DFT results

Sr2MnSbSe5 [Cmc2_1] / r2SCAN+rVV10 / plasma frequency: 1.26 eV / rms Fermi velocity: 2.08 ×10⁵ m/s / resistivity times mean free path: 69.0 ×10⁻¹⁶ Ω m² / lowest plasma frequency: 0.64 eV / highest plasma frequency: 1.67 eV / resistivity times mean free path along best axis: 40.0 ×10⁻¹⁶ Ω m²
TiBr2 [P6_3/mmc] / optB86b-vdW / volume: 22.6 Å³ per atom
HfZr2O [C2], at 12 GPa / r²SCAN / density of states within about 0.2 eV of the Fermi level: 0.528 states/eV per atom
TiTa3C4 [Pm-3m] / PBEsol with spin–orbit coupling / electron phonon coupling lambda: 0.62 / three lowest branches share of lambda: 22 % / superconducting temperature: 5.1 K / superconducting temperature anisotropic: 5.3 K / superconducting temperature by McMillan's formula: 6.1 K / superconducting temperature by Allen and Dynes formula: 6.2 K
In3GaO6 [Cmc2_1] / r2SCAN shifted to the HSE06 gap / refractive index at 589 nm (along a): 2.08 / refractive index at 589 nm (along b): 2.07 / refractive index at 589 nm (along c): 2.10
FrRb2As [Cmcm] / r2SCAN+rVV10 / plasma frequency: 0.61 eV / rms Fermi velocity: 2.37 ×10⁵ m/s / resistivity times mean free path: 472 ×10⁻¹⁶ Ω m² / lowest plasma frequency: 0.59 eV / highest plasma frequency: 0.64 eV / resistivity times mean free path along best axis: 419 ×10⁻¹⁶ Ω m²
Ca2LaSbO6 [P2_1/c] / r²SCAN / energy above hull: 64 meV/atom / cohesive energy: 5.62 eV/atom / density: 5.18 g/cm³ / formation energy with spin-orbit coupling: -2.851 eV/atom
La3Ag2In [P4/mmm] / r²SCAN / formation energy: -0.39 eV per atom